Computed values

ferroelectric lithium tantalate was studied in GGA-PBEsol, where its unit cell volume (hexagonal axes, 30 atoms) equals 315.8 Å³.

Within GGA-PBEsol, ZnCdO2 (zinc cadmium oxide) [P-4m2] is found to have a cell volume of 55.57 Å³ and a number of formula units Z of 1.

SnReSe4 (tin rhenium selenide) [P-6m2] was studied in rev-vdW-DF2, where its unit cell volume equals 137.8 Å³, its number of atoms in the cell equals 6 and its volume per atom equals 22.96 Å³.

Within HSE, B2 cobalt monosilicide is found to have a unit-cell volume (Z = 1) of 21.01 Å³.

Mn3C4Sb [C2/m] was studied in r2SCAN+rVV10, where its unit cell volume equals 474.6 Å³ and its number of atoms in the cell equals 32.

Within LAK, Ga2Pb [P-3m1] is found to have a volume of the conventional unit cell (3 atoms) of 78.27 Å³ and a volume per atom of 26.09 Å³.

Y3NiCu2Al3 [P-62m] was studied in r²SCAN, where its unit-cell volume (Z = 1) equals 168.9 Å³.

Within GGA-PBEsol, GeSb2Se4 [I-4m2] is found to have a cell volume V (Z = 2) of 355.6 Å³.

Within GGA-PBEsol, RuIr2ZnGa2Ge2 [Pnn2] is found to have a unit cell volume (Z = 4) of 474.2 Å³.

MgZnSi (magnesium zinc silicide) [P6_3/mmc] was studied in r²SCAN, where its volume of the unit cell (6 atoms) equals 106.9 Å³.

trirutile-type magnesium tantalate was studied in BLYP, where its unit-cell volume equals 215.6 Å³ and its number of formula units Z equals 2.

Within r²SCAN, Mg4PdPt2Au intermetallic [R-3m] is found to have a volume of the unit cell (hexagonal axes, Z = 3) of 384.5 Å³ and a volume per atom of 16.02 Å³.

Within r²SCAN, Cd3Zn2S5 (cadmium zinc sulfide) [Cm] is found to have a volume of the unit cell (20 atoms) of 457.9 Å³.

MgV4InN2 (magnesium vanadium indium nitride) [P-6m2] was studied in PET-MAD-S 1.6 (machine-learned potential), where its unit cell volume (8 atoms) equals 104.4 Å³.

Within PET-MAD-S 1.6 (machine-learned potential), Ca2Al7Ga intermetallic [C222] is found to have a volume of the conventional unit cell of 419.8 Å³ and a number of formula units Z of 2.

Within sX-LDA, AgCd2InSe4 (silver cadmium indium selenide) [I-42m] is found to have a cell volume V (16 atoms) of 441.2 Å³ and a volume per atom of 27.57 Å³.

Sr2PdAl2 intermetallic [C2/c] was studied in r²SCAN, where its unit cell volume equals 542.6 Å³ and its number of formula units Z equals 4.

Within HSEsol, ZrSnTe (zirconium tin telluride) [P4/nmm] is found to have a unit-cell volume (Z = 2) of 140.8 Å³.

Bi2HgO4 (bismuth mercury oxide) [C2/m] was studied in r2SCAN+rVV10, where its unit-cell volume (Z = 4) equals 458.9 Å³.

YMgAg2 intermetallic [P6_3/mmc] was studied in r²SCAN, where its conventional cell volume equals 173.9 Å³, its number of atoms in the cell equals 8 and its volume per atom equals 21.74 Å³.

Within PET-OMAD-S (machine-learned potential), Au3BiS4 [I-42m] is found to have a cell volume (Z = 2) of 379.2 Å³ and a volume per atom of 23.70 Å³.

Within r2SCAN+rVV10, Fe3Cu intermetallic [I4/mmm] is found to have a volume of the unit cell of 94.09 Å³, a number of formula units Z of 2 and a volume per atom of 11.76 Å³.

Within GGA-PBEsol, BaSnO2S [P4/mmm] is found to have a volume of the conventional unit cell (Z = 1) of 88.66 Å³ and a volume per atom of 17.73 Å³.

lithium nitrate [R-3c] was studied in LDA, where its volume of the unit cell (hexagonal axes) equals 264.2 Å³ and its number of formula units Z equals 6.

Zr2Nb2CN [P3m1] was studied in MS1, where its conventional cell volume (Z = 1) equals 90.87 Å³ and its volume per atom equals 15.15 Å³.

Within GGA-PBE, Co2Be7Si2 (cobalt beryllium silicide) [R3m] is found to have a volume of the conventional unit cell (hexagonal axes, Z = 3) of 291.7 Å³.

MgIn2S4 [P4122] was studied in r²SCAN, where its volume of the conventional unit cell (Z = 4) equals 623.3 Å³ and its volume per atom equals 22.26 Å³.

cubic zirconium nitride was studied in r2SCAN+D3, where its volume of the unit cell (Z = 4) equals 95.44 Å³.

Within HSE, LiRuF6 (lithium ruthenium fluoride) [P312] is found to have a volume of the unit cell (Z = 1) of 98.91 Å³ and a volume per atom of 12.36 Å³.

Within LDA, PuAu5 intermetallic [P6/mmm] is found to have a unit cell volume (6 atoms) of 117.2 Å³.

Cd3Zn4S3Te4 [R3m] was studied in Stillinger-Weber (force field), where its unit cell volume (hexagonal axes) equals 1111 Å³, its number of formula units Z equals 3 and its volume per atom equals 26.45 Å³.

Within r2SCAN+D3(BJ), ZrV2S3Se3 [P3m1] is found to have a volume of the unit cell of 182.9 Å³, a number of formula units Z of 1 and a volume per atom of 20.33 Å³.